Crystal, Space group, Case, Functional, Remark, Result
brannerite-type zinc metavanadate, C2/m, "substitutional Cl on the O site (Cl_O), on the 4i (0.35, 0, 0.89) site", r2SCAN with HSE06 band edges, -, zero phonon line (hole capture at charge 0) 2.38 eV; relaxation energy (hole capture at charge 0) 0.43 eV; mean phonon energy (hole capture at charge 0) 92 meV; lower bound on the Huang Rhys factor (hole capture at charge 0) 4.7; classical barrier to nonradiative capture (hole capture at charge 0) 2.20 eV; emission peak if radiative (hole capture at charge 0) 1.95 eV
Au(SeO3)Cl, P-1, interstitial H, r2SCAN+rVV10 with HSE06 band edges, -, zero phonon line (hole capture at charge 0) 1.90 eV; relaxation energy (hole capture at charge 0) 0.48 eV; mean phonon energy (hole capture at charge 0) 65 meV; emission peak if radiative (hole capture at charge 0) 1.42 eV; emission width at 300 K (hole capture at charge 0) 0.45 eV
BeCdSi2P4, I-4, Be vacancy, r2SCAN with HSE06 band edges, further charges may be stable, zero phonon line (electron capture at charge +1) 1.14 eV; relaxation energy (electron capture at charge +1) 1.12 eV
24R-silicon carbide, -, "substitutional B on the C site (B_C), site 3a: 0 0 0.24", r2SCAN with HSE06 band edges, -, zero phonon line (electron capture at charge 0) 1.61 eV; relaxation energy (electron capture at charge 0) 0.33 eV; mean phonon energy (electron capture at charge 0) 93 meV; lower bound on the Huang Rhys factor (electron capture at charge 0) 3.5; classical barrier to nonradiative capture (electron capture at charge 0) 1.24 eV; emission peak if radiative (electron capture at charge 0) 1.28 eV
InAl2Sb3, Cc, interstitial Al, r2SCAN+rVV10 with HSE06 band edges, further charges may be stable, zero phonon line (electron capture at charge +2) 1.19 eV; relaxation energy (electron capture at charge +2) 0.07 eV; emission peak if radiative (electron capture at charge +2) 1.12 eV; emission width at 300 K (electron capture at charge +2) 0.14 eV
RbCdCl3 (rubidium cadmium chloride), Pnma, Rb self-interstitial (Rb_i), r2SCAN+rVV10 with HSE06 band edges, further charges may be stable, zero phonon line (hole capture at charge 0) 4.05 eV; relaxation energy (hole capture at charge 0) 0.96 eV; emission peak if radiative (hole capture at charge 0) 3.09 eV; emission width at 300 K (hole capture at charge 0) 0.55 eV
Mg3BN3 (magnesium boron nitride), P4/mmm, substitutional Si on the B site (Si_B), r2SCAN with HSE06 band edges, further charges may be stable, zero phonon line (hole capture at charge -2) 1.09 eV; relaxation energy (hole capture at charge -2) 0.54 eV; classical barrier to nonradiative capture (hole capture at charge -2) 0.14 eV; emission peak if radiative (hole capture at charge -2) 0.55 eV
cristobalite-like germanium diselenide, I-42d, substitutional As on the Se site (As_Se), DFT-HSE06, -, zero phonon line (hole capture at charge -1) 1.38 eV; relaxation energy (hole capture at charge -1) 0.26 eV; mean phonon energy (hole capture at charge -1) 31 meV; lower bound on the Huang Rhys factor (hole capture at charge -1) 8.3; classical barrier to nonradiative capture (hole capture at charge -1) 1.24 eV; emission peak if radiative (hole capture at charge -1) 1.13 eV
SrMgB2O5, P2_1/c, Mg-on-Sr antisite defect (Mg_Sr), r2SCAN with HSE06 band edges, -, zero phonon line (electron capture at charge +1) 4.99 eV; relaxation energy (electron capture at charge +1) 1.29 eV; mean phonon energy (electron capture at charge +1) 90 meV; classical barrier to nonradiative capture (electron capture at charge +1) 2.64 eV; emission peak if radiative (electron capture at charge +1) 3.70 eV; emission width at 300 K (electron capture at charge +1) 0.83 eV
PdSe2 (palladium diselenide), P2_1/c, substitutional Cl on the Se site (Cl_Se), r2SCAN+rVV10 with HSE06 band edges, further charges may be stable, zero phonon line (hole capture at charge -1) 0.71 eV; relaxation energy (hole capture at charge -1) 0.14 eV; mean phonon energy (hole capture at charge -1) 16 meV; lower bound on the Huang Rhys factor (hole capture at charge -1) 8.9; classical barrier to nonradiative capture (hole capture at charge -1) 0.58 eV; emission peak if radiative (hole capture at charge -1) 0.57 eV
Bi3InSn2Se8, C2/m, Mn on In's site, r2SCAN+rVV10 with HSE06 band edges, further charges may be stable, zero phonon line (electron capture at charge 0) 0.48 eV
Pb2(BO3)Br, P321, Br vacancy, r2SCAN with HSE06 band edges, -, zero phonon line (hole capture at charge 0) 3.41 eV; relaxation energy (hole capture at charge 0) 0.44 eV; mean phonon energy (hole capture at charge 0) 50 meV; lower bound on the Huang Rhys factor (hole capture at charge 0) 8.8; classical barrier to nonradiative capture (hole capture at charge 0) 4.97 eV; emission peak if radiative (hole capture at charge 0) 2.97 eV